With r2SCAN meta-GGA, we obtain for CaCu$_2$Au$_{10}$ (space group Fmmm) an Im ε$_{inter}$ at ħω = 0.5 eV of 96, an Im ε$_{inter}$ at ħω = 0.75 eV of 60, an Im ε$_{inter}$ at ħω = 1 eV of 41, an Im ε$_{inter}$ at ħω = 1.25 eV of 26, an Im ε$_{inter}$ at ħω = 1.5 eV of 15 and an Im ε$_{inter}$ at ħω = 2 eV of 8.5.